| crystal | space group | system | theory | remark | result |
|---|---|---|---|---|---|
| In3AlAs4 | P3m1, no. 156 | -0.75% biaxial strain in the (0001) plane | PBEsol | - | lowest optical phonon at the zone centre (negative if imaginary) 34.96 cm⁻¹ |
| SrRuIrS6 | P312 | - | optB88-vdW | doubtful: it relaxed to a cell whose proportions differ from the given one's by over 8% | formation energy -0.79 eV/atom |